Calculated properties

With r²SCAN+rVV10, we obtain for monoclinic Tl2ScPaTe4 (No. 10) a conventional cell volume of 262.5 Å³ and a number of formula units Z of 1.